1. Ba$_4$AuZn$_2$ (Cmcm): r2SCAN meta-GGA magnetic moment 0.0 μB/atom